hexagonal HgP2 (P63/mmc), under 4 GPa / r2SCAN+D3(BJ) / lowest optical phonon frequency at Γ (imaginary shown as negative) 21.29 cm⁻¹
SnS2, nanosheet / DFT-PBEsol / lowest optical phonon frequency at Γ (imaginary shown as negative) 193.0 cm⁻¹
orthorhombic ZnAs2 (Pna21), cell parameters taken from ZnP2 / DFT-HSE06 / lowest optical phonon frequency at Γ (imaginary shown as negative) 40.71 cm⁻¹
monoclinic AlGa2NO7 (Cm) / DFT-PBEsol / lowest optical phonon frequency at Γ (imaginary shown as negative) -118.9 cm⁻¹ / one-third of the trace of the high-frequency dielectric tensor 3.441 / n∞ (orientational average) 1.855
monoclinic Ba2PbSnO6 (C2/m) / PET-MAD-S 1.6+D3(BJ) (machine-learned potential) / lowest optical phonon frequency at Γ (imaginary shown as negative) -26.81 cm⁻¹
orthorhombic CoRu6Cu5 (Immm) / PET-OMat-S (machine-learned potential) / lowest optical phonon frequency at Γ (imaginary shown as negative) 72.50 cm⁻¹
cubic ZrAuCuAl (F-43m) / HISS / lowest optical phonon frequency at Γ (imaginary shown as negative) 107.1 cm⁻¹
tetragonal Ta2MoLi (P4/mmm) / DFT-PBEsol / lowest optical phonon frequency at Γ (imaginary shown as negative) 85.48 cm⁻¹ / phonon-limited in-plane resistivity ρab at room temperature 20.43 μΩ-cm / e-ph resistivity at room temperature (I ∥ c) 25.56 μΩ-cm / dimensionless electron–phonon coupling λel-ph 0.710 / electron MFP at room temperature 4.782 nm
orthorhombic LiNaNb2O6 (Pmm2) / MACE-MPA-0 (machine-learned potential) / lowest optical phonon frequency at Γ (imaginary shown as negative) 79.02 cm⁻¹
Pb4STe3 (C2/m), +1.5% uniaxial strain along [010], other dimensions held / DFT-r2SCAN / lowest optical phonon frequency at Γ (imaginary shown as negative) -44.54 cm⁻¹
orthorhombic Ti3ZnB4 (Pmmm) / DFT-PBEsol / lowest optical phonon frequency at Γ (imaginary shown as negative) 181.2 cm⁻¹ / dimensionless electron–phonon coupling λel-ph 0.140 / electron MFP at room temperature 17.82 nm
tetragonal Fe2CoNiPd4P4 (I-42m) / MACE-MPA-0 (machine-learned potential) / lowest optical phonon frequency at Γ (imaginary shown as negative) 65.96 cm⁻¹
rhombohedral SnGe3Si6 (R3m), +1.2% equibiaxial strain in (0001) / DFT-PBEsol / lowest optical phonon frequency at Γ (imaginary shown as negative) 46.96 cm⁻¹
tetragonal VCo2Zn (P4/mmm), +4.5% [110]/[001] shear strain / DFT-PBEsol / lowest optical phonon frequency at Γ (imaginary shown as negative) 178.6 cm⁻¹
Ga4AlB3Sb8 (Pmm2) / PET-OMat-S (machine-learned potential) / lowest optical phonon frequency at Γ (imaginary shown as negative) 38.26 cm⁻¹
orthorhombic RePt5 (Cmmm) / DFT-r2SCAN / lowest optical phonon frequency at Γ (imaginary shown as negative) 92.12 cm⁻¹